Computed values

formula; symmetry; theory; result
PrMgGa; P-62m; DFT-r2SCAN; "N_5d(EF) of Pr in states/(eV·Pr atom) 0.22; N_4s(EF) of Ga in states/(eV·Ga atom) 0.002; N_4p(EF) of Ga in states/(eV·Ga atom) 0.098"
B4Ir5Sc2; Fmmm; DFT-r2SCAN; mean interband ε″ (800–2500 nm) 19